DFT results

| formula | space group | case | theory | acceptor ionization energy (0/−) [eV] | (0/−) acceptor level below the conduction band [eV] |
|---|---|---|---|---|---|
| Hg3MgTe4 | P-43m | Hg-site Li (LiHg) | r2SCAN+rVV10 with HSE06 band edges | 0.03 | 0.74 |